Computed values

- EuIrP (P2<sub>1</sub>3): PBE+U unit cell volume (12 atoms) 254.3 Å³